Simulation summary

* CrWV4 (space group Cmmm, orthorhombic): DFT-r2SCAN volume of the unit cell 163.1 Å³, number of formula units Z 2, volume per atom 13.59 Å³
* NiGaAs (space group F-43m): DFT-PBE cell volume (Z = 4) 192.6 Å³